Calculated properties

Compound	Symmetry	Case	Functional	Result
PbGeO3	R-3	neutral Pb vacancy, Pb-rich	DFT-r2SCAN	defect formation enthalpy ΔHf 4.9 eV
MgY₂HfO₆	R3̄	-	r2SCAN+D3(BJ)-ATM	average electron effective mass 0.73 m_e
In₂Al₄Se₃S₃	Cm	-	r2SCAN+rVV10	E_f -0.8 eV atom⁻¹
Heusler TiMnCo₂	Fm3̄m	-	r2SCAN, from the Fermi surface	⟨ωp⟩ 3.72 eV
Sc₃NiC₄	Immm	-	DFT-r2SCAN	Drude plasma frequency in the a direction 3.3 eV; ħω_p,b 2.7 eV; ħω_p,c 1.6 eV
SiTeS₄	C2/m	-	r2SCAN+rVV10	calculated minimum direct energy gap 0.88 eV
NbWRu₆Si₄	I4/mmm	under an applied pressure of 6 GPa	rev-vdW-DF2	atomic volume 13 Å³/atom
CaCrNb₂N₄	Cmcm	-	DFT-r2SCAN	calcium 3d density of states at the Fermi energy per eV per calcium atom 0.10; chromium 3d density of states at the Fermi energy per eV per chromium atom 0.78; niobium 4d density of states at the Fermi energy per eV per niobium atom 0.39; nitrogen 2p density of states at the Fermi energy per eV per nitrogen atom 0.12